First-principles data

LuTi on amorphous HfO2
functional: DFT (r2SCAN)
remark: a learned potential made the glass; this method failed a lab check: effective work function on HfO₂
gate electrode EWF: 3.299 eV

Bi3Au2Ca3 (Cmcm)
functional: r2SCAN+rVV10
DOS at E_F: 0.33 per eV per atom

P-3m1 BaMg2As2(0001) covered by Pm-3m TmAu(111)
functional: r2SCAN+rVV10
shortest interatomic distance across the interface: 2.65 Å
potential step due to the interface dipole: -0.10 eV

TiZr2HfN (P4/mmm)
functional: DFT (r2SCAN)
wavelength at the reflectance minimum: 480 nm
reflectance R(λ_dip): 45 %

PmPr2Cs3S6 (C2/m), V_Pr defect
functional: r2SCAN+rVV10 with HSE06 band edges
remark: further charges may be stable
emission FWHM at 300 K for electron capture in charge state -2: 0.41 eV

NaLi2LaP2 (P-3m1)
functional: DFT (r2SCAN)
vibrational Helmholtz energy A_vib at 50 K: 43 meV/atom
vibrational Helmholtz energy A_vib at 100 K: 40 meV/atom
vibrational Helmholtz energy A_vib at 200 K: 27 meV/atom
vibrational Helmholtz energy A_vib at 298 K: 4 meV/atom
vibrational Helmholtz energy A_vib at 600 K: -108 meV/atom
vibrational Helmholtz energy A_vib at 1000 K: -315 meV/atom

IrNi2Sc8 (C2/m)
functional: DFT (r2SCAN)
remark: metallic, and in good metals electrons carry most of the heat
Pugh's ductility index (B/G): 2.52
longitudinal sound velocity v_L: 5.08 km s⁻¹
v_t: 2.59 km s⁻¹
mean sound velocity v_m: 2.90 km s⁻¹
Debye characteristic temperature: 320 K
minimum lattice thermal conductivity κ_min: 0.78 W/m·K

PbO2 (Pa-3)
functional: HSE06 with spin-orbit coupling
computed band-gap energy: 1.64 eV
experimental value: PbO2 (β, P42/mnm): optical gap 1.7 eV

MgLaGeBr (R-3m)
functional: r2SCAN+rVV10
rigidity modulus: 21.3 GPa
elastic modulus (E): 52.3 GPa
Poisson ratio (ν): 0.23
density ρ: 4.56 g/cm3
inverse volume compressibility: 27.9 GPa
elastic anisotropy (universal index): 1.4

ordered ZnTe0.5Se0.5 (R3m)
functional: r2SCAN+rVV10
axial strain ε_a (%) at a volume strain of 1%: 0.34
percent expansion of the c axis for 1% volume expansion: 0.32

Zn5Ag2Pt (I4/mmm)
functional: DFT (r2SCAN)
imaginary part of the interband dielectric function at 0.5 eV: 121
imaginary part of the interband dielectric function at 0.75 eV: 44
imaginary part of the interband dielectric function at 1 eV: 22
imaginary part of the interband dielectric function at 1.25 eV: 13
imaginary part of the interband dielectric function at 1.5 eV: 9.6
imaginary part of the interband dielectric function at 2 eV: 11

Fm-3m ThN(100)/Pnma Sb2S3(100)
functional: r2SCAN+rVV10 with HSE06 band edges
remark: this method failed a lab check: a barrier's change between two metals on one substrate
n-type Schottky barrier height: 0.37 eV
p-type Schottky barrier height: 1.41 eV

Sr2PtGa2 (C2/m)
functional: DFT (r2SCAN)
bare conduction-electron plasma energy E_p: 3.25 eV
lowest principal unscreened plasma frequency: 1.98 eV
lowest-energy plasmon: 11.54 eV
−Re(ε)/Im(ε) at a wavelength of 633 nm: 0.57
total solar absorptance of an opaque surface: 39 %
visible transmittance T_vis at a film thickness of 10 nm: 40 %

ordered Mg0.375Hg0.625S (R3m)
functional: DFT-PBEsol
remark: doubtful: the gap is so narrow that the bands may be inverted
electron effective mass: 0.05 m0

GaZn2NiLa (P4/mmm)
functional: DFT (r2SCAN)
plasma frequency: 2.65 eV
rms electron group velocity at E_F: 4.45 ×10⁵ m/s
resistivity–mean free path product (ρλ): 33.3 ×10⁻¹⁶ Ω m²
minimum plasma energy ħω_p: 2.59 eV
largest intraband plasma frequency: 2.75 eV
product of resistivity and electron mean free path along the most favourable axis: 33.0 ×10⁻¹⁶ Ω m²

Pd3Co2MnTi3Zr3 (Cmm2)
functional: DFT-PBEsol
remark: doubtful: it relaxed to a cell whose proportions differ from the given one's by over 8%
volume: 15.2 Å³ per atom

Al8Cu4Ca (I4/mmm)
functional: DFT (r2SCAN)
average net Bader charge per Ca atom: 1.27 e
average net Bader charge per Cu atom: -1.46 e
average net Bader charge per Al atom: 0.57 e

IrLiTe2 (P-3m1)
functional: SevenNet-l3i5 (machine-learned potential)
softest optical mode frequency at q = 0 (negative if unstable): 100.0 cm^-1

V5Tl3O14 (P31m)
functional: DFT (r2SCAN)
formation energy from the elements: -2.25 eV/atom

Bi2Rh (P-1)
functional: r2SCAN+rVV10
ρλ figure of merit along the worst transport axis: 86.8 ×10⁻¹⁶ Ω m²

Fe3Ta2Hf (P4/mmm), using the NbTa2Fe3 cell parameters
functional: PBEsol+DMFT
max. long-lived d moment (PM state): 0.782 Bohr magnetons
largest equal-time local magnetic moment of any d shell: 1.830 Bohr magnetons
effective mass enhancement: 1.928

ZrU2K2S6 (C2/m)
functional: r2SCAN+rVV10
volume: 27.3 Å³ per atom

YInSTe (R3m)
functional: DFT-PBEsol
remark: doubtful: two programs disagree under PBEsol
average κ_L at 300 K: 1.159 W/m·K
κ_L (⊥ c, 300 K): 1.295 W/m·K
average lattice thermal conductivity of the isotopically pure crystal at 300 K: 1.163 W/m·K

sillimanite (Al2SiO5)
functional: r2SCAN shifted to the HSE06 gap
refractive index extrapolated to infinite wavelength: 1.62
high-frequency relative permittivity: 2.63
refractive index at a wavelength of 589 nm: 1.63
Δn(λ → ∞): 0.017
birefringence at a wavelength of 589 nm: 0.017
Abbe value: 85
experimental value: refractive index 1.66 (sillimanite, at 589 nm), size of the birefringence 0.022 (sillimanite, single crystal, at 589 nm)